DFT results

We ran DFT (LDA) on HfRh$_2$Zn in P4/mmm, No. 123 and found that its average DOS within approximately ±0.2 eV of the Fermi level is 0.142 states/eV per atom. When AuCu$_3$ in I4/mmm, No. 139 (under uniaxial strain of +4.5% in the [001] direction) is calculated with DFT-PBEsol, the average DOS within approximately ±0.2 eV of the Fermi level is 0.281 states/eV per atom, the average v$_F$ is 10.41 10⁵ m/s, the energy difference ΔE with respect to the unstrained lattice is 6.555 meV atom⁻¹ and the axial stress under uniaxial loading (tensile positive) is 4.118 GPa. We ran DFT-r2SCAN on CGe$_3$Si$_2$Sn$_2$ in Amm2, No. 38 (-4.5% strain along the [001] axis, no transverse cell relaxation) (remark: doubtful: the k-mesh, or the interpolation on it, may be too coarse) and found that its average DOS within approximately ±0.2 eV of the Fermi level is 0.121 states/eV per atom. We ran MS-PBEl on AgAl$_5$Ni$_4$ in P4/mmm, No. 123 (remark: doubtful) and found that its average DOS within approximately ±0.2 eV of the Fermi level is 0.360 states/eV per atom. When RhPd3 in Pmmm is calculated with DFT-HSE06 (remark: doubtful), the average DOS within approximately ±0.2 eV of the Fermi level is 0.472 states/eV per atom and the largest local spin magnetic moment μ$_{spin}$ is 1.620 μB. When a (10$\bar{1}$0) slab of Au$_2$InSr in P6$_3$/mmc, No. 194 (8.3 Å thick layer) is calculated with DFT-PBEsol, the average DOS within approximately ±0.2 eV of the Fermi level is 0.551 states/eV per atom. When ZrAg2Ga in I4/mmm is calculated with OFR2, the average DOS within approximately ±0.2 eV of the Fermi level is 0.507 states/eV per atom and the average v$_F$ is 4.582 10⁵ m/s. When Au$_5$Nb$_3$ in P4/mmm, No. 123 is calculated with DFT-r2SCAN, the average DOS within approximately ±0.2 eV of the Fermi level is 0.721 states/eV per atom. We ran DFT-PBEsol on Sr4ZnTl in P4/mmm and found that its average DOS within approximately ±0.2 eV of the Fermi level is 0.760 states/eV per atom. When CuPd$_2$Pt in P4/mmm, No. 123 (cell parameters taken from Pd$_2$PtAu) is calculated with r2SCAN+rVV10, the average DOS within approximately ±0.2 eV of the Fermi level is 1.485 states/eV per atom and the average v$_F$ is 2.581 10⁵ m/s. We ran r2SCAN+SOC on Ag$_2$BaGaGe in I4mm, No. 107 and found that its average DOS within approximately ±0.2 eV of the Fermi level is 0.380 states/eV per atom. We ran DFT (LDA) on CoGe$_3$Pd$_2$Ti$_3$ in Amm2, No. 38 (+1% (001) biaxial strain, out-of-plane dimension fixed) and found that its average DOS within approximately ±0.2 eV of the Fermi level is 0.842 states/eV per atom. We ran DFT-HSE06 on AgRu$_5$W$_4$ in C2/m, No. 12 and found that its average DOS within approximately ±0.2 eV of the Fermi level is 0.413 states/eV per atom. We ran DFT-HSE06 on Ge$_2$Si$_2$WZr in C2/m, No. 12 and found that its average DOS within approximately ±0.2 eV of the Fermi level is 0.240 states/eV per atom. We ran SCAN on Hf$_2$Si (dihafnium silicide) in I4/mcm, No. 140 (under uniaxial strain of -1.5% in the [100] direction) and found that its average DOS within approximately ±0.2 eV of the Fermi level is 0.390 states/eV per atom. When a (0001) slab of Mo$_2$Ti in P$\bar{3}$m1, No. 164 (8.3 Å thick layer) is calculated with r2SCAN+rVV10+SOC, the average DOS within approximately ±0.2 eV of the Fermi level is 1.024 states/eV per atom. We ran WC on a (10$\bar{1}$1)-oriented film of BPt$_2$ (ca. 10 Å thick, outermost platinum exchanged for nickel) and found that its average DOS within approximately ±0.2 eV of the Fermi level is 0.394 states/eV per atom. We ran PBEsol+D3(BJ)+SOC on ordered Al$_{0.5}$Ga$_{0.5}$ in P$\bar{6}$m2, No. 187 (cell parameters taken from MgGa) and found that its average DOS within approximately ±0.2 eV of the Fermi level is 0.437 states/eV per atom and its average v$_F$ is 14.59 10⁵ m/s. When LaCo2Sn2B in P4/mmm (on the lattice of LaCo2Ga2B) is calculated with optB88-vdW, the average DOS within approximately ±0.2 eV of the Fermi level is 0.798 states/eV per atom, the near-E$_F$ spin polarization is -49.12 % and the largest local spin magnetic moment μ$_{spin}$ is 0.416 μB. When Co$_3$NiSi$_4$Ta$_2$ in P$\bar{4}$m2, No. 115 (cell parameters taken from Hf$_2$Co$_3$NiSi$_4$) is calculated with DFT-HSE06, the average DOS within approximately ±0.2 eV of the Fermi level is 0.209 states/eV per atom, the near-E$_F$ spin polarization is 2.75 % and the largest local spin magnetic moment μ$_{spin}$ is 1.448 μB. When AsIn$_3$P$_2$ in Immm, No. 71 is calculated with DFT (LDA), the average DOS within approximately ±0.2 eV of the Fermi level is 0.555 states/eV per atom. When AuF$_2$ (gold(II) fluoride) in Cmce, No. 64 (+2% strain along the [001] axis, no transverse cell relaxation) is calculated with vdW-DF2, the average DOS within approximately ±0.2 eV of the Fermi level is 0.613 states/eV per atom, the energy difference ΔE with respect to the unstrained lattice is 1.369 meV atom⁻¹ and the axial stress under uniaxial loading (tensile positive) is 1.464 GPa. We ran HSE12s+SOC on Au$_3$CoSn$_4$ in P$\bar{3}$m1, No. 164 (remark: doubtful: the run may have ended in a false, metastable or unconverged electronic or spin state) and found that its average DOS within approximately ±0.2 eV of the Fermi level is 0.360 states/eV per atom. When Hf$_3$ScTa$_2$ in P$\bar{6}$2m, No. 189 is calculated with MS2, the average DOS within approximately ±0.2 eV of the Fermi level is 1.192 states/eV per atom.